DFT results

formula	space group	method	unit cell volume [Å³]	number of formula units Z	volume per atom [Å³]
Li5CrI8	#65	r2SCAN+rVV10	814.8	2	29.10